Q: What does DFT (r2SCAN) give for ScTi2Rh3 (space group P4/mmm)?
A: The wavelength (dip in reflectance) is 520 nm and the reflectance (dip in reflectance) is 42 %.

Task: estimate the DFT (r2SCAN) result for YIr2Al3 (space group P6/mmm, hexagonal).
Answer: wavelength (dip in reflectance) 440 nm and reflectance (dip in reflectance) 34 %

Task: estimate the DFT (r2SCAN) result for palladium disulfide (PdS2) (space group Pnnm, orthorhombic).
Answer: wavelength (dip in reflectance) 520 nm and reflectance (dip in reflectance) 28 %

Task: estimate the DFT (r2SCAN) result for Y2CuP (space group Amm2, orthorhombic).
Answer: wavelength (dip in reflectance) 500 nm and reflectance (dip in reflectance) 33 %